According to r2SCAN meta-GGA, Ti₆O (P3̄1m, trigonal) (-2% isotropic strain within the (112̄0) plane) has a lowest zone-center optical phonon frequency (negative if imaginary) of 156.8 1/cm.
According to HSE06 hybrid DFT, N on O's site next to a vacancy of Mg in MgO (Fm-3m) (remark: N_O–v_Mg can rearrange into a lower defect) has a metastable (2+/+) thermodynamic transition level above the valence band edge of 0.78 eV, a metastable (2+/+) thermodynamic transition level below the conduction band edge of 5.76 eV, a metastable (+/0) thermodynamic transition level above the valence band edge of 2.54 eV, a metastable (+/0) thermodynamic transition level below the conduction band edge of 4.00 eV, a metastable (0/−) thermodynamic transition level above the valence band edge of 1.48 eV and a metastable (0/−) thermodynamic transition level below the conduction band edge of 5.06 eV.